DFT results

DFT-LDA run on orthorhombic Mn1 O2 [#58] finished: volume of the conventional unit cell = 52.62 Å³, number of formula units Z = 2
PET-OMat-S (machine-learned potential) run on monoclinic Co4 Hf1 Si4 V3 [#6] finished: volume of the conventional unit cell = 152.1 Å³, number of formula units Z = 1, volume per atom = 12.67 Å³
GGA-PBEsol run on monoclinic Al1 As5 Ga7 P1 Sb2 [#6] finished: volume of the conventional unit cell = 380.4 Å³, number of formula units Z = 1
SevenNet-0 (machine-learned potential) run on tetragonal Ba1 O6 Ru2 Sr1 [#123] finished: volume of the conventional unit cell = 130.2 Å³, number of atoms in the cell = 10, volume per atom = 13.02 Å³
rev-vdW-DF2 run on monoclinic Bi1 I2 S1 Tl1 [#11] finished: volume of the conventional unit cell (10 atoms) = 361.7 Å³
r2SCAN meta-GGA run on Sr3VN3 [Cmcm] finished: volume of the conventional unit cell (Z = 4) = 523.0 Å³
PET-OMat-S (machine-learned potential) run on tetragonal Ge2 V2 W1 [#127] finished: volume of the conventional unit cell = 145.8 Å³, number of atoms in the cell = 10
rSCAN run on cubic Al3 Pb1 [#221] finished: volume of the conventional unit cell (Z = 1) = 84.14 Å³, volume per atom = 21.04 Å³
GGA-PBEsol run on Cs2HgF4 [I4/mmm] finished: volume of the conventional unit cell = 309.2 Å³, number of atoms in the cell = 14, volume per atom = 22.08 Å³
r2SCAN+D3(BJ) run on rhombohedral Al1 Au6 [#148] finished: volume of the conventional unit cell (hexagonal axes, 21 atoms) = 358.0 Å³
WC run on chalcopyrite LiInSe2 finished: volume of the conventional unit cell (16 atoms) = 416.0 Å³
r2SCAN meta-GGA run on Hf5BN4 [Cmcm] finished: volume of the conventional unit cell (40 atoms) = 473.2 Å³, volume per atom = 11.83 Å³